CaPdZnGe₂ [I4̄m2, tetragonal]
functional: r²SCAN
E_f: -0.6 eV/atom

PbSnSSe [R3̄m, rhombohedral]
functional: rSCAN
remark: doubtful: it includes the strain energy of another functional's geometry
E_f: -0.5 eV/atom